DFT results

compound & space group & functional & remark & result \\
\hline
Rh$_{4}$Pt & R$\bar{3}$m & PBEsol+DMFT & - & electronic specific heat coefficient 18.080 mJ/(mol K²) \\
RuAl$_{2}$ & I4/mmm & PBEsol+DMFT & - & electronic specific heat coefficient 0.660 mJ/(mol K²) \\
Y$_{3}$PdAl$_{5}$ & P$\bar{6}$2m & r2SCAN & - & distance to the convex hull 0.0 meV per atom; cohesive energy (E$_{coh}$) 4.53 eV per atom; electronic density of states at the Fermi level N(E$_{F}$) 0.29 per eV per atom; bare electronic specific heat coefficient γ 6.12 mJ/(mol K²); D$_{calc}$ 4.55 g/cm³ \\
ZrNb$_{2}$Ge$_{2}$ & P4/mbm & r2SCAN & - & distance to the convex hull 99 meV per atom; cohesive energy (E$_{coh}$) 5.89 eV per atom; electronic density of states at the Fermi level N(E$_{F}$) 0.26 per eV per atom; bare electronic specific heat coefficient γ 3.05 mJ/(mol K²); D$_{calc}$ 8.01 g/cm³ \\
LaCu$_{2}$Ga$_{3}$ & P6/mmm & r2SCAN & - & distance to the convex hull 46 meV per atom; cohesive energy (E$_{coh}$) 3.84 eV per atom; electronic density of states at the Fermi level N(E$_{F}$) 0.29 per eV per atom; bare electronic specific heat coefficient γ 4.08 mJ/(mol K²); D$_{calc}$ 7.61 g/cm³ \\
zinc indium tin oxide glass (In/(Zn+In+Sn) = 0.17, Sn/(Zn+In+Sn) = 0.08) & - & r²SCAN+rVV10 & a learned potential made the glass & vibrational entropy at room temperature 2.80 k_B per atom; ZPVE 58.4 meV per atom \\
ScPd$_{2}$Si & Pnma & r2SCAN & - & distance to the convex hull 0.0 meV per atom; cohesive energy (E$_{coh}$) 5.18 eV per atom; electronic density of states at the Fermi level N(E$_{F}$) 0.41 per eV per atom; bare electronic specific heat coefficient γ 3.84 mJ/(mol K²); D$_{calc}$ 7.40 g/cm³ \\
HfPd2In & P4/mmm & PBEsol+DMFT & - & electronic specific heat coefficient 5.748 mJ/(mol K²) \\